DFT-r2SCAN gives Li$_2$GdHoF$_8$ (space group No. 82) an energy separation to the next conduction band of the same spin of 0.00 eV, a separation between E$_c$↑ and E$_c$↓ of 1.78 eV, an effective hole mass of 22 m_e, a DOS effective mass m*$_{DOS}$ (holes) of 16 m_e, an effective density of states in the valence band at 300 K of 1.5e+21 per cm³ and an energy separation to the next valence band of the same spin of 0.04 eV.